Calculated properties

DFT (r2SCAN) run on Sc₂Fe₁₇C₂ (C2/m) finished: volume magnetization μ0M = 1.88 T, spin polarization P at the Fermi energy = 21 %
r2SCAN+U run on FeZr₃F₁₅ (R3̄c), 300 K finished: 50% quantile of the κL-weighted phonon frequency distribution for a 100 nm grain size = 75 cm⁻¹, 90% quantile of the κL-weighted phonon frequency distribution for a 100 nm grain size = 223 cm⁻¹
DFT (r2SCAN) run on CoAl₁₁ (P3̄m1) finished: density of states N(E) averaged over approximately EF ± 0.4 eV = 0.419 states/eV per atom, spin polarisation in the vicinity of the Fermi level = -12.87 %, largest atomic spin magnetic moment = 1.067 μB
DFT (r2SCAN) run on Sr3Hf2O7 (Ccce), (010) surface, ending in O over Sr, from the bulk band edges finished: surface ionization potential (IP) = 4.34 eV
DFT (r2SCAN) run on HfPdGa (P6̄2c) finished: modulus of rigidity (G) = 73.0 GPa, elastic modulus = 190 GPa, Poisson coefficient = 0.30, mass per unit volume = 11.5 g/cm3, hydrostatic bulk modulus = 158 GPa, elastic anisotropy index Aᵁ = 0.23
DFT (r2SCAN) run on Sc3Cu2Al4 (C2/m) finished: ρλ figure of merit along the worst transport axis = 18.3 ×10⁻¹⁶ Ω m²
r2SCAN+U run on AgNi(CO₃)₂ (C2/c) finished: E_above_hull = 82 meV atom⁻¹, mass per unit volume = 4.53 g/cm3
DFT (r2SCAN) run on BaAuF6 (C2/m) finished: E_above_hull = 113 meV atom⁻¹, cohesive energy = 3.57 eV/atom, mass per unit volume = 5.41 g/cm3, formation energy E_f calculated with spin–orbit coupling (SOC) = -2.248 eV/atom
DFT (r2SCAN) run on Ta₃VRu₄ (Pmmm) finished: Ta 5d partial density of states at the Fermi level per eV per Ta atom = 0.51, V 3d partial density of states at the Fermi level per eV per V atom = 0.94, Ru 4d partial density of states at the Fermi level per eV per Ru atom = 0.58
DFT (r2SCAN) run on Ag₂CuGeS₄ (I4̄) finished: Ag 4d partial density of states at the Fermi level per eV per Ag atom = 0.53, Cu 3d partial density of states at the Fermi level per eV per Cu atom = 1.40, Ge 4s partial density of states at the Fermi level per eV per Ge atom = 0.010, Ge 4p partial density of states at the Fermi level per eV per Ge atom = 0.045, S 3p partial density of states at the Fermi level per eV per S atom = 1.02
DFT (r2SCAN) run on calcium fluorotitanate (Fm3̄m), (100) slab, F termination above CaTiF₄, from the bulk band edges finished: surface electron affinity (EA) = 4.54 eV
DFT (r2SCAN) run on Pt on amorphous Al2O3 (remark: a learned potential made the glass) finished: vacuum work function of the electrode cleaved from the insulator = 5.42 eV, unrelaxed work of adhesion = 1.11 J m-2
r2SCAN+U+rVV10 run on C12H18MnO14S2 (P-1) finished: bulk modulus = 21 GPa
r2SCAN with HSE06's shift run on a-Sb₀.₄₃Se₀.₂₈Si₀.₁₉Te₀.₁ (remark: a learned potential made the glass; this method failed a lab check: Tauc gap, between like materials) finished: computed optical band gap Eg from the Tauc plot = 0.675 eV
r2SCAN+rVV10 run on ZnIn₂Te₂S₂ (P1), 600 K finished: wavenumber below which vibrational modes carry 50% of the heat current = 31 cm⁻¹, wavenumber below which vibrational modes carry 90% of the heat current = 52 cm⁻¹
r2SCAN+rVV10 run on Ru2Ir (Cmcm), (001) surface finished: WF = 5.35 eV
r2SCAN+rVV10 run on BiIrBr₆ (C2) finished: cell volume per atom = 31.0 Å³ per atom
r2SCAN+rVV10 shifted to the HSE06 gap run on C9H21Bi (Pc) finished: refractive index n along [010] at λ = 589 nm = 1.77, real part of the refractive index at 589 nm with the electric field 7° off the a axis = 1.79, n(589 nm) nearly ⊥ ab = 1.80
r2SCAN+U shifted to the HSE06 gap run on Ac₂MnFeO₆ (Cmmm) finished: long-wavelength limit of the optical refractive index n∞ = 2.27, electronic dielectric constant = 5.14, refractive index n (λ = 589 nm) = 2.38, birefringence Δn at long wavelengths = 0.057, Δn at 589 nm = 0.058, direct absorption onset at α = 1 μm⁻¹ = 2.67 eV
DFT (r2SCAN) run on NiPd2Au (R-3m) finished: principal EFG component Vzz at the Ni site = -1.13 ×10²¹ V/m², Ni-site field-gradient asymmetry parameter = 0.00, Ni quadrupolar coupling magnitude = 4.42 MHz, maximum nickel nuclear quadrupole resonance (NQR) frequency = 2.21 MHz, principal EFG component Vzz at the Pd site = 5.05 ×10²¹ V/m², Pd-site field-gradient asymmetry parameter = 0.00
DFT (r2SCAN) run on Ag₃BiSb₂S₆ (P1̄) finished: B/G = 2.61, longitudinal speed of sound = 3.21 km s⁻¹, shear wave velocity = 1.61 km s⁻¹, Debye sound velocity vD = 1.81 km s⁻¹, Debye temperature TD = 189 K, minimum lattice contribution to the thermal conductivity = 0.44 W/m-K
DFT (r2SCAN) run on CaAl₂Ge₂ (P6₃/mmc) finished: perceptual lightness L* = 73, CIELAB a* = 0.00, CIELAB yellow-blue coordinate b* = -5, CIE 1976 a,b chroma = 5
DFT (r2SCAN) run on NdMgSi₂ (I4₁/amd) finished: elastic constant C11 = 143 GPa, elastic constant C12 = 39.3 GPa, elastic constant C13 = 39.4 GPa, elastic constant C33 = 189 GPa, elastic constant C44 = 54.1 GPa, elastic constant C66 = 60.1 GPa
DFT (r2SCAN) run on tin triphosphide (R3̄m) finished: electron-phonon coupling strength = 0.36, percentage of the electron-phonon coupling constant λ from the three lowest branches = 22 %, superconducting critical temperature Tc = 0.12 K, anisotropic superconducting transition temperature = 0.18 K, Tc^McMillan = 0.14 K, Allen–Dynes Tc = 0.15 K
DFT (r2SCAN) run on Li₂RuF₆ (P4₂/mnm) finished: formation enthalpy = -2.57 eV/atom
DFT (r2SCAN) run on ScSnNbO6 (P42nm) finished: E_above_hull = 47 meV atom⁻¹, cohesive energy = 6.23 eV/atom, mass per unit volume = 5.44 g/cm3, formation energy E_f calculated with spin–orbit coupling (SOC) = -2.813 eV/atom
r2SCAN+U run on nickel(II) hexafluorosilicate (R3̄), 600 K finished: cubic force at classical thermal amplitudes (% of harmonic) = 20, percentage contribution of four-phonon processes to the scattering of heat-carrying phonons = 19, Wigner coherence term as a percentage of total κL = 9
r2SCAN+rVV10 with HSE06 band edges run on In3AsSe6 (P-1), Se vacancy, site 2i at 0.26 0.95 0.09, in the growth that favours it most (remark: further charges may be stable) finished: formation energy with the Fermi level at midgap = 1.20 eV
DFT (PBEsol) run on Ta₅Ru (Cmmm) finished: wavenumber of the lowest-lying optical phonon at the Brillouin zone centre (negative if imaginary) = 104.3 cm⁻¹, electron-phonon coupling constant λ = 0.429, electronic mean free path at T = 300 K = 7.116 nm
r2SCAN+rVV10 run on Rb₂Y₂Te₃S (P3m1) finished: principal EFG component Vzz at the S site = -1.69 ×10²¹ V/m², S-site field-gradient asymmetry parameter = 0.00, S quadrupolar coupling magnitude = 2.83 MHz, maximum sulfur nuclear quadrupole resonance (NQR) frequency = 1.42 MHz
DFT (r2SCAN) run on NbSe₄ (P4/mcc) finished: R(450 nm) = 40 %, R(550 nm) = 36 %, R(633 nm) = 37 %, R(650 nm) = 36 %
r2SCAN+U run on nickel(II) chromate (C2/m) finished: volume magnetization μ0M = 0.33 T